First-principles data

Task: estimate the Stillinger-Weber (force field) result for wurtzite CdTe in P63mc.
Answer: unit-cell volume 135.9 Å³, number of formula units Z 2 and volume per atom 33.98 Å³

Q: What does r2SCAN meta-GGA give for Pd8SbAs2 in C2/m?
A: The unit cell volume (22 atoms) is 356.0 Å³.

Task: estimate the MACE-MPA-0 (machine-learned potential) result for Li3Sb in Fm-3m.
Answer: unit cell volume 282.2 Å³ and number of formula units Z 4

Q: What does r2SCAN meta-GGA give for Ti3N in P6322?
A: The volume of the conventional unit cell (8 atoms) is 110.7 Å³.

Q: What does rigid-ion Morse (force field) give for ordered Sn0.5Si0.5O2 in P21 (remark: doubtful: it relaxed to a cell whose proportions differ from the given one's by over 8%)?
A: The cell volume is 174.1 Å³ and the number of atoms in the cell is 12.

Task: estimate the HSEsol result for Ag8In8Te7Se8I in C2.
Answer: cell volume (64 atoms) 1939 Å³

Q: What does PBE+D3(BJ) give for ZrMo2O8 in P-3m1?
A: The conventional cell volume (Z = 1) is 176.3 Å³.

Task: estimate the GGA-PBE result for tiemannite (HgSe).
Answer: unit cell volume (8 atoms) 245.4 Å³

Q: What does r2SCAN meta-GGA give for La3BO3N2 in Pnma?
A: The cell volume V (36 atoms) is 519.8 Å³.

Q: What does r2SCAN+rVV10 give for MgRh2In in Fm-3m?
A: The unit cell volume is 246.5 Å³ and the number of atoms in the cell is 16.

Task: estimate the r2SCAN meta-GGA result for BaPtPb3 in I4mm.
Answer: conventional cell volume 300.5 Å³, number of atoms in the cell 10 and volume per atom 30.05 Å³

Q: What does vdW-DF-cx give for scheelite-type SrMoO4 in I41/a?
A: The unit cell volume (24 atoms) is 347.8 Å³.

Q: What does GGA-PBEsol give for ScCuSeS in Cm?
A: The volume of the conventional unit cell (24 atoms) is 449.8 Å³.

Q: What does SevenNet-0 (machine-learned potential) give for GdVO4 in I41/amd?
A: The volume of the unit cell (Z = 4) is 342.0 Å³.

Q: What does GGA-PBEsol give for Nb3Ru2Cu in P4/mmm?
A: The cell volume V (6 atoms) is 91.14 Å³.

Task: estimate the r2SCAN+U result for Ti2WO6 in P21/c.
Answer: cell volume 391.3 Å³ and number of formula units Z 4

Task: estimate the r2SCAN+rVV10 result for Ag3CuCl4 in Pmn21.
Answer: volume of the unit cell 359.4 Å³ and number of formula units Z 2

Q: What does r2SCAN meta-GGA give for Sc6Pd16Si7 in Fm-3m?
A: The unit cell volume (Z = 4) is 1800 Å³ and the volume per atom is 15.52 Å³.

Q: What does GGA-PBEsol give for ordered Ge0.2Si0.8C in Cm?
A: The unit-cell volume (20 atoms) is 220.8 Å³.

Task: estimate the GGA-PBEsol result for VZr2CN2 in I4mm.
Answer: volume of the conventional unit cell 133.8 Å³ and number of formula units Z 2

Task: estimate the r2SCAN meta-GGA result for BaMn2Ru4O11 in P63mc.
Answer: unit-cell volume (Z = 2) 407.9 Å³

Task: estimate the PBE+D3(BJ) result for TaNbO3Se in P31m.
Answer: unit-cell volume (Z = 3) 256.1 Å³ and volume per atom 14.23 Å³

Q: What does r2SCAN meta-GGA give for Sr3Cu3Si in C2/m?
A: The volume of the conventional unit cell is 715.7 Å³ and the number of formula units Z is 4.

Q: What does PET-OMat-S (machine-learned potential) give for Cd2FeHgTe4 in Pmm2?
A: The unit cell volume is 275.4 Å³ and the number of formula units Z is 1.